Calculated properties

[DFT-r2SCAN] Eu2Au6Al3 (R-3c): total magnetization per formula unit = 14.01 μB
[r2SCAN+rVV10] RbMnThS4 (P-1): total magnetization per formula unit = 0.00 μB
[DFT-r2SCAN] KAgF2 (Fd-3m): total magnetization per formula unit = 0.00 μB
[DFT-r2SCAN] NdScSn (I4/mmm) (remark: 4f moments left out): total magnetization per formula unit = 1.0 μB